Computed values

[Meep, on r2SCAN with the gap of HSE06] InAl₃N₄ (space group Cm, no. 8): efficiency of one zone of a flat lens at a wavelength of 532 nm = 36.9 %